Simulation summary

Formula	Symmetry	Theory	Result
AuSbS2	P21/c	DFT-r2SCAN	volume of the conventional unit cell (16 atoms) 430.2 Å³
D022 TaAl3	I4/mmm	DFT-PBE	unit-cell volume (8 atoms) 127.6 Å³; volume per atom 15.94 Å³
GeC2O6	C222	DFT-PBE	cell volume V (Z = 2) 193.3 Å³
LiHg2TlS4	I-42m, No. 121	DFT-PBEsol	unit cell volume 390.2 Å³; number of atoms in the cell 16
Li2SiSeS2	Cc, No. 9	DFT-r2SCAN	cell volume 496.3 Å³; number of atoms in the cell 24
Ta2PtCoCu2Al2	P-4m2	DFT-r2SCAN	cell volume V (Z = 1) 112.7 Å³; volume per atom 14.08 Å³
ferroelectric LiNbO3	R3c	BLYP	volume of the conventional unit cell (hexagonal axes, Z = 6) 340.0 Å³
Pd2Ge	I4/mmm, No. 139	DFT-PBEsol	cell volume (6 atoms) 96.91 Å³
Au3Cu	Pm-3m, No. 221	CHGNet 0.3.0 (machine-learned potential)	cell volume 66.59 Å³; number of formula units Z 1
YAl3O6	C2/m, No. 12	DFT-PBE	conventional cell volume 233.6 Å³; number of atoms in the cell 20
Sc5InGa2	I4/mcm, No. 140	DFT-r2SCAN	unit cell volume (32 atoms) 700.5 Å³; volume per atom 21.89 Å³
PbWF6	I4/m, No. 87	DFT-PBEsol	unit cell volume 329.2 Å³; number of formula units Z 2
InSb	Cmcm, No. 63	DFT-r2SCAN	unit cell volume 689.4 Å³; number of atoms in the cell 24
MoCu3	Pmmm, No. 47	r2SCAN+rVV10	cell volume V (4 atoms) 49.90 Å³
Pt2Te3	C2/m, No. 12	DFT-PBEsol	volume of the unit cell (20 atoms) 467.9 Å³; volume per atom 23.40 Å³
ReO3-type UO3	-	DFT-HSE06	unit cell volume (Z = 1) 69.36 Å³; volume per atom 17.34 Å³
Bi2SSe2	R3m, No. 160	HSE06+D3	volume of the unit cell (hexagonal axes) 423.7 Å³; number of atoms in the cell 15
ScBC	P-6m2, No. 187	DFT-r2SCAN	unit cell volume (3 atoms) 26.82 Å³; volume per atom 8.940 Å³
beta-Sn3N4	-	DFT-PBEsol	unit-cell volume (14 atoms) 237.1 Å³
K3Tl(TeO3)2	P3, No. 143	r2SCAN+rVV10	unit-cell volume 237.8 Å³; number of atoms in the cell 12; volume per atom 19.82 Å³
CaPbTi2O6	P4mm	MACE-MPA-0 (machine-learned potential)	conventional cell volume 137.0 Å³; number of formula units Z 1; volume per atom 13.70 Å³
Ca2Th3BAs3	P6_3/mcm, No. 193	DFT-r2SCAN	unit cell volume 439.6 Å³; number of atoms in the cell 18
Hf4PbC2Se	P-6m2, No. 187	DFT-r2SCAN	unit cell volume (Z = 1) 135.3 Å³; volume per atom 16.92 Å³
TiAu4	I4/m, No. 87	optB88-vdW	cell volume (10 atoms) 173.1 Å³